HSE06 hybrid DFT predicts that Sr3TeO6 in No. 14 has a unit cell volume of 296.8 Å³, a number of formula units Z of 2 and a volume per atom of 14.84 Å³.
PET-OMat-S (machine-learned potential) predicts that Mg4STe3 in No. 38 has a volume of the unit cell of 500.9 Å³ and a number of formula units Z of 2.
r2SCAN meta-GGA predicts that Fe3Te4 in No. 121 has a unit cell volume of 415.7 Å³ and a number of formula units Z of 2.
HSE06 hybrid DFT predicts that K2AgCuTe2 in P-6m2 has a volume of the conventional unit cell (Z = 1) of 187.1 Å³ and a volume per atom of 31.18 Å³.
DFT-LDA gives ordered Sn0.25Ge0.75S in No. 6 a unit cell volume (8 atoms) of 161.0 Å³.
AM05 predicts that HfPt2 in No. 63 has a cell volume V of 198.6 Å³ and a number of atoms in the cell of 12.
r2SCAN+rVV10 predicts that Sr2BiBr in No. 166 has a unit-cell volume (hexagonal axes, Z = 3) of 443.5 Å³ and a volume per atom of 36.96 Å³.
vdW-DF3-opt2 gives pyrite-type PtO2 a volume of the conventional unit cell of 120.2 Å³ and a number of atoms in the cell of 12.